Simulation summary

Calculations on the TiAl(110) (P4/mmm)/BaMg2Sb2(0001) (P-3m1) interface with r2SCAN+rVV10 yield a shortest distance across the interface of 2.66 Å and a potential step due to the interface dipole of 0.784 eV. Calculations on the NiAl(111) (Pm-3m)/Ba2ZnN2(110) (I4/mmm) interface, lattice match 4 with r2SCAN+rVV10 yield a shortest distance across the interface of 1.87 Å and a potential step due to the interface dipole of 2.09 eV. Calculations on the Mg(10-11) (P6_3/mmc)/Sm2O2Se(01-11) (P-3m1) interface with r2SCAN+rVV10 yield a shortest distance across the interface of 2.02 Å and a potential step due to the interface dipole of 1.03 eV. Calculations on the NbO(100) (Pm-3m)/NbP(001) (I4_1md) interface with r2SCAN+rVV10 yield a shortest distance across the interface of 2.28 Å. With r2SCAN+rVV10, we obtain for Fd-3m HfW2(100) on I-42d ZnSiAs2(100) a shortest distance across the interface of 2.54 Å and a potential step due to the interface dipole of -1.07 eV. Calculations on the Ta2C(01-11) (P-3m1)/CdZnTe2(100) (P-4m2) [zincblende (110)] interface with r2SCAN+rVV10 yield a shortest distance across the interface of 2.55 Å and a potential step due to the interface dipole of 0.42 eV. Calculations on the Fe3Al2Si4(001) (Cmcm)/Ba2PbO4(112) (I4/mmm) interface with r2SCAN+rVV10 yield a shortest distance across the interface of 1.61 Å and a potential step due to the interface dipole of 1.15 eV. With r2SCAN+rVV10, we obtain for the YSb(100) (Fm-3m)/HfSiO4(110) (I4_1/amd) interface a shortest distance across the interface of 2.24 Å and a potential step due to the interface dipole of -0.258 eV. With r2SCAN+rVV10, we obtain for the Fe3Al2Si4(010) (Cmcm)/NbAs(001) (I4_1md) interface a shortest distance across the interface of 2.52 Å. Calculations on the MoB2(10-11) (R-3m)/CuInO2(01-12) (R-3m) interface with r2SCAN+rVV10 yield a shortest distance across the interface of 1.48 Å and a potential step due to the interface dipole of 0.107 eV. With r2SCAN+rVV10, we obtain for the Co2MnSn(110) (Fm-3m)/InAs(110) (F-43m) interface a shortest distance across the interface of 2.27 Å and a potential step due to the interface dipole of 0.36 eV. With r2SCAN+rVV10, we obtain for the Ru(0001) (P6_3/mmc)/GaN(110) (F-43m) interface a shortest distance across the interface of 2.18 Å and a potential step due to the interface dipole of 0.588 eV. Calculations on the CuSe2(001) (Pnnm)/GaN(10-10) (P6_3mc) interface, lattice match 2 with r2SCAN+rVV10 yield a shortest distance across the interface of 1.95 Å and a potential step due to the interface dipole of 0.577 eV. With r2SCAN+rVV10, we obtain for the Cu(100) (Fm-3m)/Mg3NF3(100) (Pm-3m) interface, lattice match 2 a shortest distance across the interface of 2.03 Å and a potential step due to the interface dipole of 1.70 eV. With r2SCAN+rVV10, we obtain for the Al(110) (Fm-3m)/Mg3Sb2(10-11) (P-3m1) interface a shortest distance across the interface of 2.65 Å and a potential step due to the interface dipole of 0.911 eV. With r2SCAN+rVV10, we obtain for the Mn2Au(001) (I4/mmm)/Cr3Si(100) (Pm-3n) interface a shortest distance across the interface of 2.52 Å and a contact potential of -0.28 eV. With r2SCAN+rVV10, we obtain for the CuAl(001) (C2/m)/CaZrO3(010) (Pnma) interface a shortest distance across the interface of 1.81 Å and a potential step due to the interface dipole of 1.30 eV. Calculations on the Ti6O(0001) (P-31c)/BN(111)B (F-43m) interface with r2SCAN+rVV10 yield a shortest distance across the interface of 2.05 Å and a potential step due to the interface dipole of -0.876 eV. With r2SCAN+rVV10, we obtain for the HfSiS(001) (P4/nmm)/Cu2HgSiTe4(103) (I-42m) interface a shortest distance across the interface of 2.26 Å and a potential step due to the interface dipole of -0.01 eV. With r2SCAN+rVV10, we obtain for P42/mnm V8N(100) on Pnma LaAsTe(001) a shortest distance across the interface of 2.33 Å. With r2SCAN+rVV10, we obtain for the ScPt3(110) (Pm-3m)/KTbS2(10-14) (R-3m) interface a shortest distance across the interface of 2.37 Å and a potential step due to the interface dipole of 1.40 eV. Calculations on the Sn(110) (I4_1/amd)/ZrS2(0001) (P-3m1) interface with r2SCAN+rVV10 yield a shortest distance across the interface of 2.82 Å and a potential step due to the interface dipole of -0.86 eV. Calculations on Fd-3m PrMg2(100) on P-4m2 Si3Ge(110) [diamond structure (100)] with r2SCAN+rVV10 yield a shortest distance across the interface of 2.57 Å and a potential step due to the interface dipole of -1.63 eV. With r2SCAN+rVV10, we obtain for the CoGa(110) (Pm-3m)/AlGaN2(100) (Pmc2_1) [wurtzite (11-20)] interface a shortest distance across the interface of 2.02 Å and a potential step due to the interface dipole of 0.16 eV. With r2SCAN+rVV10, we obtain for the Pd(111) (Fm-3m)/SrSb2O6(10-11) (P-31m) interface a shortest distance across the interface of 2.06 Å and a potential step due to the interface dipole of -0.0683 eV. With r2SCAN+rVV10, we obtain for the TaN(10-11) (P-62m)/Li2Te(111) (Fm-3m) interface a shortest distance across the interface of 1.96 Å and a potential step due to the interface dipole of 1.31 eV. Calculations on the PdCoO2(01-15) (R-3m)/GeS(100) (Pnma) interface with r2SCAN+rVV10 yield a shortest distance across the interface of 1.96 Å and a potential step due to the interface dipole of 0.38 eV. Calculations on the PtSb(10-10) (P6_3/mmc)/AlN(11-20) (P6_3mc) interface with r2SCAN+rVV10 yield a shortest distance across the interface of 2.23 Å and a potential step due to the interface dipole of 0.29 eV. With r2SCAN+rVV10, we obtain for P42/m PdS(110) on Fd-3m C(111) a shortest distance across the interface of 1.82 Å. Calculations on the YSi2(11-20) (P6/mmm)/CdZnTe2(100) (P-4m2) [zincblende (110)] interface, lattice match 3 with r2SCAN+rVV10 yield a shortest distance across the interface of 2.73 Å and a potential step due to the interface dipole of -0.740 eV. With r2SCAN+rVV10, we obtain for the MgSe(100) (Fm-3m)/Si(100) (Fd-3m) interface, lattice match 2 a shortest distance across the interface of 2.46 Å and a potential step due to the interface dipole of -1.57 eV. With r2SCAN+rVV10, we obtain for the GeO2(01-11) (P3_121)/Ho2O3(100) (Ia-3) interface, lattice match 2 a shortest distance across the interface of 1.68 Å.